First-principles data

Q: What does r²SCAN give for La3RuPt2 (space group P4/mmm)?
A: The formation energy per atom is -0.82 eV/atom.

Q: What does HSE give for Cs2WBr4Cl2 (space group C2/m)?
A: The calculated E_g (direct) is 1.33 eV.

Task: estimate the r2SCAN+DMFT at 600 K with a fixed double counting, paramagnetic result for CaFeC2 (space group Amm2) (double counting: fixed, bands: r2scan, kelvin: 600).
Answer: gap in the paramagnetic DMFT spectral function 0.0 eV, largest long-lived local moment along one axis in paramagnetic DMFT 0.86 μB and maximum DMFT instantaneous local moment √⟨m_z²⟩ 1.92 μB

Q: What does r²SCAN give for LaVO2(IO3)4·H2O (space group P21)?
A: The hole effective mass at 11° from the c* axis is 5.6 m_e, the hole effective mass at 11° from the a axis is 14 m_e and the effective mass of holes in the b direction is 14 m_e.

Task: estimate the r2SCAN+rVV10 result for C4H6CuO6 (space group P2_1/c).
Answer: 44 component of the elastic stiffness tensor in Voigt notation 24.1 GPa, 55 component of the elastic stiffness tensor in Voigt notation 26.8 GPa, 66 component of the elastic stiffness tensor in Voigt notation 10.0 GPa, 15 component of the elastic stiffness tensor in Voigt notation 18.1 GPa, 25 component of the elastic stiffness tensor in Voigt notation -7.1 GPa and 35 component of the elastic stiffness tensor in Voigt notation 18.2 GPa

Task: estimate the r²SCAN result for the Si 2p core level of Ni3PdSi4 (space group P2_1/m) (reference: silicon, in space group 227).
Answer: core-level binding energy referenced to the Fermi level 99.42 eV, ΔBE 0.63 eV, core-level shift in the initial-state approximation 1.04 eV and final-state contribution to the CLS -0.40 eV

Q: What does HSE give for the C 1s core level of α-Ta2C (space group P-3m1)?
A: The core-level binding energy referenced to the Fermi level is 282.65 eV.

Task: estimate the r²SCAN result for Hf2CrB2 (space group P4/mbm).
Answer: product of resistivity and electron mean free path along the least favourable axis 44.6 ×10⁻¹⁶ Ω m²